First-principles data

crystal; symmetry; case; functional; result; measured
calcite-type MgCO₃; -; -1% isotropic strain within the (0001) plane; PBEsol; "lattice parameter a 4.602 angstrom; unit-cell parameter c 15.01 angstrom; ρ_calc 3.052 g/cc; avg. NN distance rNN 1.450 angstrom; shortest center-to-vertex distance in the C coordination polyhedron 1.291 angstrom; longest center-to-vertex distance in the C coordination polyhedron 1.291 angstrom"; "unstrained MgCO3 (calcite type, R-3c): density 3.009 g/cm³ (298 K, X-ray density); unstrained MgCO3 (magnesite, R-3c): a = 4.633, c = 15.016 Å"
L12 TiPt3; Pm-3m; -; r2SCAN; "width of the spectral range with hyperbolic behavior 0.00 eV; metric chroma (C*) 5; CIELAB L* 83; a* 2; yellowness (b*) -5; plasma energy (minimum over polarisation directions) 2.60 eV"; -